Computed values

Within r²SCAN, Pt4SiGe3 [Pm, #6] is found to have a shortest distance from Pt to its first shell of neighbours of 2.396 Å and a longest distance from Pt to its first shell of neighbours of 3.063 Å.